With DFT-r2SCAN, we obtain for MgZnSi [F-43m] a N(E) within ~0.2 eV of EF of 0.137 states/eV per atom, a ħω_p (directional average) of 3.236 eV and a direction-averaged resistivity scaling figure of merit (ρ0λ) of 35.26 10⁻¹⁶ Ω m².
With DFT-r2SCAN, we obtain for Pd2P [No. 225] an E_form of -0.44 eV atom⁻¹.
Calculations on the (112) surface of TlInSe2 [I-42d] with r2SCAN+rVV10 yield a surface energy per unit area of 0.46 J m⁻².
With DFT-r2SCAN, we obtain for YTiGe [P4/nmm] a bulk elastic modulus of 92 GPa.
With DFT-r2SCAN, we obtain for AlTiTaO6 [No. 102] an E_form of -3.24 eV atom⁻¹.
With G0W0@r2SCAN, we obtain for MgOs2O6 [P42/mnm] (start: r²SCAN) a CBM exchange splitting ΔEex (G₀W₀/r²SCAN) of 0.00 eV and a quasiparticle spin splitting of the VB edge in r²SCAN-based G_0W_0 of 0.00 eV.
Calculations on Sc2Te3 [C2/c] with DFT-r2SCAN yield a lowest ω_opt(Γ) (< 0 if imaginary) of 46.12 cm-1.
With DFT-r2SCAN, we obtain for Ag3ZnGa6 [No. 164] (remark: elastically unstable) a 11 component of the elastic stiffness tensor in Voigt notation of 89.6 GPa, a 12 component of the elastic stiffness tensor in Voigt notation of 70.8 GPa, a 13 component of the elastic stiffness tensor in Voigt notation of 57.5 GPa, a 33 component of the elastic stiffness tensor in Voigt notation of 166 GPa, a 44 component of the elastic stiffness tensor in Voigt notation of -9.7 GPa and a 14 component of the elastic stiffness tensor in Voigt notation of -3.8 GPa.
With DFT-r2SCAN, we obtain for TiCuGa [No. 71] a mean atoms-in-molecules (AIM) basin volume for Ti of 11.0 Å^3, a mean atoms-in-molecules (AIM) basin volume for Cu of 15.2 Å^3 and a mean atoms-in-molecules (AIM) basin volume for Ga of 16.9 Å^3.
Calculations on Hf3Ti2S5Se5 [No. 8] (biaxially strained by -3% in the (010) plane, cell otherwise fixed) with HSE06+D3(BJ) yield a computed Eg (direct) of 0.560 eV.
With r2SCAN+rVV10, we obtain for CsRb2Np3S8 [R3m] a NV (300 K) of 2.9e+20 per cm³, an energy offset ΔE to the next same-spin valence band of 0.03 eV and a depth of the opposite-spin valence-band top below the VBM of 0.12 eV.
With DFT-HSE06, we obtain for In2GaP2As [I-4m2] (+3% biaxial strain in the (001) plane) a computed Eg (direct) of 1.028 eV.